Calculated properties

With r2SCAN+rVV10 with HSE06 band edges, we obtain for SnS2 (0001) (P-3m1) with a TbTe (100) (Fm-3m) overlayer (remark: this method failed a lab check: a barrier's change between two metals on one substrate; 4f levels left out) a Schottky barrier to the conduction band of 0.29 eV and a Schottky barrier to the valence band of 1.99 eV.
With r2SCAN+U, we obtain for CoMnB2O5 [P-1, no. 2] a theoretical minimum vertical gap between the valence and conduction bands of 3.09 eV.
Calculations on ScMg3Zn8 [R3m] with r2SCAN yield an intensity reflection coefficient at 450 nm of 73 %, an intensity reflection coefficient at 550 nm of 69 %, an intensity reflection coefficient at 633 nm of 70 % and an intensity reflection coefficient at 650 nm of 70 %.
Calculations on UPTe [I4/mmm, no. 139] with r2SCAN yield a density ρ of 8.99 g/cm^3.